DFT results

Compound & Symmetry & Theory & Result \\
\hline
Hf2BiNaO6 & Fm-3m, #225 & DFT-PBEsol & unit cell volume (40 atoms) 537.3 Å³ \\
ZrAg3 & P63/mmc & DFT-PBEsol & unit cell volume (8 atoms) 144.2 Å³ \\
ordered Sc2Mg0.5Zn2.5 & P4/mmm, #123 & DFT-r2SCAN & unit cell volume 182.5 Å³; number of atoms in the cell 10 \\
CuDyRb2Se3 & R-3m, #166 & DFT-PBEsol & unit cell volume (hexagonal axes, Z = 6) 1163 Å³ \\
Al3K2RbF12 & R-3m, #166 & DFT-r2SCAN & unit cell volume (hexagonal axes, Z = 3) 767.3 Å³ \\
Si3C & P3m1, #156 & DFT-HSE06 & unit cell volume 176.4 Å³; number of atoms in the cell 12 \\
SnRuSr2O6 & Fm-3m, #225 & MACE-MPA-0 (machine-learned potential) & unit cell volume 533.6 Å³; number of formula units Z 4 \\
β-GaCo & - & SCAN & unit cell volume (Z = 1) 22.87 Å³ \\